When a SnS/ZrS2 heterobilayer is calculated with r²SCAN+rVV10 (remark: unreliable, as it has next to no gap), the E_bind is 17.86 meV Å⁻², the interface spacing is 3.194 Å and the interface dipole barrier is -0.464 eV.